First-principles data

r²SCAN+U and HSE06 gives BaCuCoF6 (C2) a highest polar longitudinal optical phonon frequency of 519 cm⁻¹.
DFT (r2SCAN) predicts that mercury pyroantimonate pyrochlore has a highest polar longitudinal optical phonon frequency of 755 cm⁻¹.